First-principles data

Calculations on the C interstitial (Cᵢ) in non-crystalline Zr₂Al₂O₇ with HSE06 (remark: this method missed its lab check; a learned potential made the glass; often inside a band) yield a standard deviation of the vertical +2 → +3 trap level above the valence band edge, taken over sites of 0.14 eV.